Compound	Space group	Case	Theory	Result	measured
ZnMnSe2	I-42d	-	r2SCAN+rVV10	density 4.92 g/cm³; decomposition energy ΔEd (compound minus competing phases) 19 meV/atom; energy of cohesion 3.50 eV per atom	Zn0.5Mn0.5Se (alloy, wurtzite, P63mc): density 4.7869 g/cm³ (X-ray density, X-ray diffraction)
LuMn2P2	I4/mmm, tetragonal	-	r²SCAN	density 8.15 g/cm³; decomposition energy ΔEd (compound minus competing phases) 163 meV/atom; energy of cohesion 4.40 eV per atom; total DOS at the Fermi energy 0.39 per eV per atom	-
monoclinic palladium diselenide	-	-	r2SCAN+rVV10	density 7.16 g/cm³; energy of cohesion 3.61 eV per atom; total DOS at the Fermi energy 0.043 per eV per atom	PdSe2 (distorted pyrite-type orthorhombic, Pbca): density 6.77 g/cm³
Zn2In(BO3)Cl2	R32, rhombohedral	-	r²SCAN	density 3.29 g/cm³; decomposition energy ΔEd (compound minus competing phases) 5 meV/atom; energy of cohesion 4.25 eV per atom	-
EuTa2O6	P4/mmm, tetragonal	-	GGA-PBE	density 8.06 g/cm³; decomposition energy ΔEd (compound minus competing phases) -24 meV/atom; energy of cohesion 7.10 eV per atom; total DOS at the Fermi energy 0.41 per eV per atom	-
NaSn2P2	R-3m, rhombohedral	-	r2SCAN+rVV10	density 4.54 g/cm³; decomposition energy ΔEd (compound minus competing phases) -31 meV/atom; energy of cohesion 3.32 eV per atom; total DOS at the Fermi energy 0.27 per eV per atom	-
CdTh(AsO4)2	I-4	-	r2SCAN+rVV10	density 7.07 g/cm³; energy of cohesion 5.24 eV per atom	Cd0.5Th0.5AsO4 (alloy, zircon, I41/amd): density 6.29 g/cm³ (directly measured density)
RbEuAs2O7	P1	-	r²SCAN	density 4.11 g/cm³; decomposition energy ΔEd (compound minus competing phases) 43 meV/atom; energy of cohesion 4.57 eV per atom	-
TiVCl6	R-3, rhombohedral	-	GGA-PBE	density 2.86 g/cm³; energy of cohesion 3.81 eV per atom; total DOS at the Fermi energy 0.22 per eV per atom	-
BaPtGe2Sb	I4mm	-	r²SCAN	density 8.40 g/cm³; decomposition energy ΔEd (compound minus competing phases) 13 meV/atom; energy of cohesion 4.32 eV per atom; total DOS at the Fermi energy 0.25 per eV per atom	-
LiTiF3	Fddd, orthorhombic	-	r2SCAN+U	density 3.03 g/cm³; decomposition energy ΔEd (compound minus competing phases) 105 meV/atom	-
NaCuMn2O6	R3	-	r2SCAN+U	density 4.02 g/cm³	-
Ra4Pa2O9	P63/m, hexagonal	without spin polarization	r²SCAN	density 7.85 g/cm³; energy of cohesion 6.25 eV per atom	-
Li2FeO4	I-42d	-	r2SCAN+U	density 2.78 g/cm³; decomposition energy ΔEd (compound minus competing phases) 222 meV/atom	-
SbPO3F4	P3m1, trigonal	-	r2SCAN+D4	density 3.81 g/cm³; decomposition energy ΔEd (compound minus competing phases) 37 meV/atom	-
YSc3O6	P63/m, hexagonal	-	GGA-PBE	density 4.06 g/cm³; decomposition energy ΔEd (compound minus competing phases) 41 meV/atom; energy of cohesion 7.04 eV per atom	-
NaSbSe2	R-3m, rhombohedral	-	r²SCAN	density 4.86 g/cm³; energy of cohesion 2.89 eV per atom	NaSbSe2 (β, NaCl type, high-temperature modification, Fm-3m): density 4.73 g/cm³ (X-ray density)
TmAgTe2	P63mc, hexagonal	-	r2SCAN+rVV10	density 7.18 g/cm³; decomposition energy ΔEd (compound minus competing phases) 39 meV/atom	TmAgTe2 (trigonal, CuScS2 type, P3m1): density 7.93 g/cm³ (X-ray)
LaP3O9·3H2O	P-6, hexagonal	-	r2SCAN+rVV10	density 3.05 g/cm³; decomposition energy ΔEd (compound minus competing phases) 34 meV/atom; energy of cohesion 4.94 eV per atom	-
Ni2ZrTe2	I-42d	-	r²SCAN	density 7.22 g/cm³; energy of cohesion 4.55 eV per atom	-
BaMgTe2	I4/mcm, tetragonal	-	r2SCAN+rVV10	density 5.25 g/cm³; decomposition energy ΔEd (compound minus competing phases) 51 meV/atom; energy of cohesion 3.79 eV per atom	-
Mg2SnO4	R3m	-	r²SCAN	density 4.82 g/cm³; decomposition energy ΔEd (compound minus competing phases) 75 meV/atom; energy of cohesion 5.01 eV per atom	Mg2SnO4 (Fd-3m): density 4.74 g/cm³
UCoC2	P4/nmm, tetragonal	-	r²SCAN	density 12.17 g/cm³; energy of cohesion 6.51 eV per atom	-
OsPS	P21/c	-	GGA-PBE	density 9.11 g/cm³; decomposition energy ΔEd (compound minus competing phases) -22 meV/atom; energy of cohesion 5.46 eV per atom	density 9.24 g/cm³ (arsenopyrite type, 298 K, X-ray density)